SevenNet-l3i5 (machine-learned potential) run on La₂P₂PtRh (P6̄m2, hexagonal) finished: frequency of the lowest Γ-point optical mode (negative values denote imaginary frequencies) = 55.40 1/cm
HSE06 run on LaPd₄Zn (Cmmm, orthorhombic), -3% biaxial strain parallel to (100) finished: frequency of the lowest Γ-point optical mode (negative values denote imaginary frequencies) = 52.92 1/cm